Calculated properties

Crystal  Space group  System  Functional  Cutoff frequency for 50% of the phonon heat transport [cm^-1]  Cutoff frequency for 90% of the phonon heat transport [cm^-1]
Ge2S5  P-1, No. 2  T = 300 K  r2SCAN+rVV10  25  86
SrAg(SO4)2  P-1, No. 2  T = 300 K  r2SCAN  52  168
half-Heusler TbPtSb  -  T = 600 K  r2SCAN  51  140
NiCN2  P63/mmc, No. 194  T = 600 K  r2SCAN  106  213
Ba3In2MoO9  Immm, No. 71  T = 300 K  r2SCAN  64  202
La2H4S  R-3m, No. 166  T = 600 K  r2SCAN  81  156
CoGaTeO6  P42nm  at 600 K  r2SCAN+U  100  220
CsPt2Se3  R-3m, No. 166  T = 300 K  r2SCAN+rVV10  35  141
Ba3WO6  R-3, No. 148  T = 300 K  r2SCAN  35  103
SrSn(PO4)2  C2/c, No. 15  T = 300 K  r2SCAN  55  212
CuScS2  C2/m, No. 12  T = 300 K  r2SCAN  47  130
Cu2SiS3  Fdd2  at 300 K  r2SCAN  35  59
BaSrFe4O8  P-31m, No. 162  T = 300 K  r2SCAN+U  70  267
MnInAlSe4  I-4, No. 82  T = 300 K  r2SCAN+rVV10  34  62
BiGaCr2S6  P21/m, No. 11  T = 300 K  r2SCAN  72  157
GaSbO3  R-3  at 300 K  r2SCAN+rVV10  44  131
BaPr2ZnO5  I4/mcm, No. 140  T = 300 K  r2SCAN  55  208
MgSiTeO6  P-31c, No. 163  T = 300 K  r2SCAN  92  196
CaTaAsO6  P-31c, No. 163  T = 600 K  r2SCAN  63  179
GdPS  Pnma, No. 62  T = 600 K  r2SCAN  64  146
YBiO3  C2/c, No. 15  T = 300 K  r2SCAN  47  202
Cr2MoSiO6  P1, No. 1  T = 300 K  r2SCAN+U  88  182
tolovkite (IrSbS)  -  T = 300 K  r2SCAN  65  115
wurtzite AlAs  P63mc  at 300 K  r2SCAN  81  123